DFT results

With r2SCAN meta-GGA, we obtain for MgSi (space group P21/m, No. 11) a unscreened plasma energy of free electrons of 3.90 eV, a least unscreened plasma energy over polarisations of 3.56 eV, a lowest plasmon of 15.05 eV, a sunlight absorbed by an opaque piece of 50 %, a daylight through a 10 nm film of 26 % and a width of hyperbolic range of 0.02 eV.